DFT results

Ti$_2$Ru$_6$B [Fm$\bar{3}$m]
functional: hybrid DFT (HSE06)
unit-cell volume (Z = 4): 474.4 Å³

MgZn4Se3Te2 [R3m]
functional: HISS
conventional cell volume (hexagonal axes): 773.4 Å³
number of atoms in the cell: 30

RuReO$_4$ [P2/c]
functional: DFT (PBEsol)
unit cell volume (Z = 2): 122.3 Å³

LiSn$_2$S$_4$ [Fd$\bar{3}$m]
functional: r2SCAN+rVV10
cell volume: 1217 Å³
number of atoms in the cell: 56

ordered Si$_{0.5}$Ge$_{0.5}$ [P$\bar{6}$m2]
functional: DFT (PBEsol)
unit cell volume (4 atoms): 84.96 Å³

La$_2$Sc$_3$P$_4$As [Imm2]
functional: SevenNet-l3i5 (machine-learned potential)
unit cell volume: 451.5 Å³
number of formula units Z: 2

BaAg$_2$ZnSn [Imm2]
functional: PET-MAD-S 1.6 (machine-learned potential)
volume of the conventional unit cell: 250.1 Å³
number of atoms in the cell: 10
volume per atom: 25.01 Å³

Th2OCl [P4/nmm]
functional: r2SCAN+rVV10
conventional cell volume (Z = 2): 195.7 Å³

Pd$_8$Se$_7$S [P1]
functional: DFT (PBEsol)
cell volume: 306.3 Å³
number of formula units Z: 1

RbCr5S8 [C2/m]
functional: DFT (PBEsol)
cell volume: 506.4 Å³
number of formula units Z: 2

MoN [P$\bar{6}$2m]
functional: SevenNet-0 (machine-learned potential)
cell volume V: 66.64 Å³
number of atoms in the cell: 6

Mg$_2$Zn$_5$O$_7$ [Cc]
functional: hybrid DFT (HSE06)
unit-cell volume (56 atoms): 666.4 Å³

HfSiO$_4$ [F$\bar{4}$3m]
functional: DFT (r2SCAN)
unit cell volume: 550.8 Å³
number of atoms in the cell: 24

cubic perovskite KTaO$_3$
functional: HSE06+D3
conventional cell volume: 62.10 Å³
number of formula units Z: 1

ScLaSi$_2$ [Amm2]
functional: BLYP
volume of the conventional unit cell (8 atoms): 188.0 Å³
volume per atom: 23.50 Å³

Cs$_2$NaIrF$_6$ [Fm$\bar{3}$m]
functional: DFT (r2SCAN)
unit cell volume: 669.6 Å³
number of formula units Z: 4